When La3Ni2Zn4 (#12) is calculated with r²SCAN, the unit-cell volume is 385.9 Å³ and the number of atoms in the cell is 18.

We ran r²SCAN on Cs3TbF6 (Fm-3m) and found that its unit-cell volume is 988.0 Å³ and its number of atoms in the cell is 40.

When PoAlGaO4 (I-4m2) is calculated with SCAN+rVV10, the unit-cell volume (14 atoms) is 262.8 Å³.

We ran r²SCAN on Ba2Li2CS (#187) and found that its unit-cell volume is 131.6 Å³ and its number of formula units Z is 1.

We ran PBE on Li2HgO2 (#139) and found that its unit-cell volume is 146.6 Å³ and its number of formula units Z is 2.

When ZnSiTe3 (#160) is calculated with rev-vdW-DF2, the unit-cell volume (hexagonal axes, 15 atoms) is 382.2 Å³ and the volume per atom is 25.48 Å³.

We ran PET-OMat-S (machine-learned potential) on MgAgAl4 (C2/m) and found that its unit-cell volume is 211.1 Å³ and its number of atoms in the cell is 12.

We ran r²SCAN on Sr2Ni4BiSb3 (P-4m2) and found that its unit-cell volume is 211.6 Å³ and its number of formula units Z is 1.

We ran r²SCAN on BaMgZn2Al2 (#164) and found that its unit-cell volume is 137.2 Å³ and its number of formula units Z is 1.

When Ti8WGa2 (#12) is calculated with r²SCAN, the unit-cell volume is 363.0 Å³ and the number of formula units Z is 2.

When K2SeF2Cl4 (#139) is calculated with PBEsol, the unit-cell volume (18 atoms) is 424.0 Å³.

We ran rigid-ion Morse (force field) on Zn4Si3GeO12 (R3) and found that its unit-cell volume (hexagonal axes) is 538.5 Å³, its number of formula units Z is 3 and its volume per atom is 8.976 Å³.

We ran HSE06 on MoNb5N6 (P-62m) and found that its unit-cell volume is 123.9 Å³ and its number of atoms in the cell is 12.

When Mn5FeGe2 (#38) is calculated with PBEsol, the unit-cell volume is 183.5 Å³ and the number of formula units Z is 2.

When CsRb3Na2I6 (#12) is calculated with r2SCAN+rVV10, the unit-cell volume (Z = 2) is 1070 Å³.

When HfTaSe4 (#12) is calculated with r²SCAN, the unit-cell volume is 295.7 Å³ and the number of formula units Z is 2.

When Ca8Rh (#225) is calculated with PBEsol, the unit-cell volume is 1335 Å³ and the number of atoms in the cell is 36.

We ran SOGGA11 on TiAg5 (#189) and found that its unit-cell volume is 108.2 Å³ and its number of formula units Z is 1.

When Al2NP (#166) is calculated with PBEsol, the unit-cell volume (hexagonal axes, Z = 3) is 141.8 Å³.

When rhombohedral Sb (R-3m) is calculated with PET-OMat-S (machine-learned potential), the unit-cell volume (hexagonal axes) is 192.2 Å³ and the number of atoms in the cell is 6.

We ran PBE on Co2NiSi6 (#164) and found that its unit-cell volume (9 atoms) is 116.4 Å³.

We ran PBEsol on cubic BaZrO3 and found that its unit-cell volume (Z = 1) is 73.30 Å³.

We ran r²SCAN on YRh2Ge2 (I4/mmm) and found that its unit-cell volume is 174.0 Å³ and its number of atoms in the cell is 10.

We ran r²SCAN on Cd2Zn2S3Te (#160) and found that its unit-cell volume (hexagonal axes) is 587.5 Å³ and its number of formula units Z is 3.